Computed values

With r2SCAN meta-GGA, we obtain for Ca₂Mg₃Pd₂ (space group C2/m, No. 12) (under biaxial strain of -1% in the (001) plane) a lowest optical phonon at the zone centre (negative if imaginary) of 76.32 cm⁻¹.
Calculations on Zr₂Ni₆Si (space group C2/m, No. 12) with r2SCAN meta-GGA yield a plasma frequency of 3.20 eV, a rms Fermi velocity of 2.71 ×10⁵ m/s, a resistivity times mean free path of 14.0 ×10⁻¹⁶ Ω m², a lowest plasma frequency of 2.86 eV, a highest plasma frequency of 3.41 eV and a resistivity times mean free path along best axis of 12.3 ×10⁻¹⁶ Ω m².
With DFT (PBEsol), we obtain for MoFe₂InN (space group P4/mmm, No. 123) a lowest optical phonon at the zone centre (negative if imaginary) of 115.4 cm⁻¹.
Calculations on TaV5Nb (space group P-1) with r2SCAN+SOC yield a density of states within about 0.4 eV of the Fermi level of 1.458 states/eV per atom.
With rVV10, we obtain for a nanosheet of Mg₂Al₂S₃Te₂ (space group P3̄m1, No. 164) (1-layer slab) a cleavage energy of 0.32 J/m2.
Calculations on Ga₄As₃P (space group P4̄3m, No. 215) with r2SCAN meta-GGA yield a static permittivity of 12.9.
With r2SCAN meta-GGA, we obtain for Ca8In2Bi (space group C2/m) a quadrupole coupling size (Bi) of 134 MHz and a highest NQR line (Bi) of 21.3 MHz.
Calculations on CaB₂O₄ (space group P6₃, No. 173) with r2SCAN shifted to the HSE06 gap yield a refractive index at long wavelengths of 1.70, an electronic permittivity of 2.90, a refractive index at 589 nm of 1.72, a birefringence at long wavelengths of 0.012, a birefringence at 589 nm of 0.013 and a Abbe number of 88.